Computed values

- Ba2In15Bi2 (R-3m): r2SCAN interband contribution to ε_2 at 0.5 eV 163, interband contribution to ε_2 at 0.75 eV 106, interband contribution to ε_2 at 1 eV 70, interband contribution to ε_2 at 1.25 eV 53, interband contribution to ε_2 at 1.5 eV 38, interband contribution to ε_2 at 2 eV 24
- ScMg2Au3 (P-3m1): r2SCAN interband contribution to ε_2 at 0.5 eV 158, interband contribution to ε_2 at 0.75 eV 61, interband contribution to ε_2 at 1 eV 29, interband contribution to ε_2 at 1.25 eV 18, interband contribution to ε_2 at 1.5 eV 11, interband contribution to ε_2 at 2 eV 8.9
- Ca₆AgIn₂ (P4₂/mnm): r2SCAN interband contribution to ε_2 at 0.5 eV 59, interband contribution to ε_2 at 0.75 eV 53, interband contribution to ε_2 at 1 eV 56, interband contribution to ε_2 at 1.25 eV 35, interband contribution to ε_2 at 1.5 eV 25, interband contribution to ε_2 at 2 eV 12
- MgHfAgIn (P4mm): r2SCAN interband contribution to ε_2 at 3 eV 20, interband contribution to ε_2 at 5 eV 4.4
- SrCoC (P21/c): r2SCAN interband contribution to ε_2 at 3 eV 7.5, interband contribution to ε_2 at 5 eV 5.3
- LaRh2Bi2 (P21/m): r2SCAN interband contribution to ε_2 at 3 eV 11, interband contribution to ε_2 at 5 eV 10
- Y2PdSi3 (Fmmm): r2SCAN interband contribution to ε_2 at 0.5 eV 23, interband contribution to ε_2 at 0.75 eV 21, interband contribution to ε_2 at 1 eV 16, interband contribution to ε_2 at 1.25 eV 13, interband contribution to ε_2 at 1.5 eV 15, interband contribution to ε_2 at 2 eV 19
- C54 TiSi₂: r2SCAN interband contribution to ε_2 at 0.5 eV 19, interband contribution to ε_2 at 0.75 eV 22, interband contribution to ε_2 at 1 eV 21, interband contribution to ε_2 at 1.25 eV 21, interband contribution to ε_2 at 1.5 eV 23, interband contribution to ε_2 at 2 eV 19
- MgHfSn2 (R-3m): r2SCAN interband contribution to ε_2 at 3 eV 26, interband contribution to ε_2 at 5 eV 5.3
- LaRh2In (P63/mmc): r2SCAN interband contribution to ε_2 at 3 eV 11, interband contribution to ε_2 at 5 eV 7.1
- Au₂PdSn (P4/mmm): r2SCAN interband contribution to ε_2 at 0.5 eV 49, interband contribution to ε_2 at 0.75 eV 32, interband contribution to ε_2 at 1 eV 22, interband contribution to ε_2 at 1.25 eV 18, interband contribution to ε_2 at 1.5 eV 15, interband contribution to ε_2 at 2 eV 11
- SrPd₂Ga₂ (P4/nmm): r2SCAN interband contribution to ε_2 at 0.5 eV 95, interband contribution to ε_2 at 0.75 eV 64, interband contribution to ε_2 at 1 eV 34, interband contribution to ε_2 at 1.25 eV 25, interband contribution to ε_2 at 1.5 eV 20, interband contribution to ε_2 at 2 eV 8.9
- ordered Sr₀.₅Ca₀.₅Sb₂ (Pm): r2SCAN+rVV10 interband contribution to ε_2 at 0.5 eV 14, interband contribution to ε_2 at 0.75 eV 13, interband contribution to ε_2 at 1 eV 16, interband contribution to ε_2 at 1.25 eV 22, interband contribution to ε_2 at 1.5 eV 22, interband contribution to ε_2 at 2 eV 22
- Mg₃WPd₁₂ (P4/mmm): r2SCAN interband contribution to ε_2 at 3 eV 17, interband contribution to ε_2 at 5 eV 5.3
- ordered LaRh₂In₀.₅Ga₁.₅ (P4̄m2): r2SCAN interband contribution to ε_2 at 0.5 eV 59, interband contribution to ε_2 at 0.75 eV 54, interband contribution to ε_2 at 1 eV 45, interband contribution to ε_2 at 1.25 eV 31, interband contribution to ε_2 at 1.5 eV 25, interband contribution to ε_2 at 2 eV 19
- In5Sn2Bi (Pbam): r2SCAN interband contribution to ε_2 at 0.5 eV 167, interband contribution to ε_2 at 0.75 eV 104, interband contribution to ε_2 at 1 eV 70, interband contribution to ε_2 at 1.25 eV 52, interband contribution to ε_2 at 1.5 eV 38, interband contribution to ε_2 at 2 eV 26
- Rb(O₂)₂ (Cmce): r2SCAN interband contribution to ε_2 at 0.5 eV 1.7, interband contribution to ε_2 at 0.75 eV 1.8, interband contribution to ε_2 at 1 eV 0.52, interband contribution to ε_2 at 1.25 eV 0.05, interband contribution to ε_2 at 1.5 eV 0.01, interband contribution to ε_2 at 2 eV 0.00
- BaPd₄SbAs₂ (P4/mmm): r2SCAN interband contribution to ε_2 at 0.5 eV 48, interband contribution to ε_2 at 0.75 eV 30, interband contribution to ε_2 at 1 eV 29, interband contribution to ε_2 at 1.25 eV 17, interband contribution to ε_2 at 1.5 eV 15, interband contribution to ε_2 at 2 eV 9.4
- Ca₂RuO₄ (I4/mmm): r2SCAN interband contribution to ε_2 at 3 eV 2.3, interband contribution to ε_2 at 5 eV 2.8
- Sr₉Tl₄H (I4/m): r2SCAN interband contribution to ε_2 at 0.5 eV 32, interband contribution to ε_2 at 0.75 eV 20, interband contribution to ε_2 at 1 eV 29, interband contribution to ε_2 at 1.25 eV 18, interband contribution to ε_2 at 1.5 eV 18, interband contribution to ε_2 at 2 eV 12
- MgNbRu₂ (P4/mmm): r2SCAN interband contribution to ε_2 at 3 eV 18, interband contribution to ε_2 at 5 eV 11
- Y₈AuSe₄S₃ (R3̄m): r2SCAN interband contribution to ε_2 at 3 eV 3.7, interband contribution to ε_2 at 5 eV 5.4
- Y2Au6In (C2/m): r2SCAN interband contribution to ε_2 at 0.5 eV 68, interband contribution to ε_2 at 0.75 eV 53, interband contribution to ε_2 at 1 eV 43, interband contribution to ε_2 at 1.25 eV 33, interband contribution to ε_2 at 1.5 eV 24, interband contribution to ε_2 at 2 eV 17
- Ca₂Pt₅P₂ (P4/mmm): r2SCAN interband contribution to ε_2 at 3 eV 13, interband contribution to ε_2 at 5 eV 6.4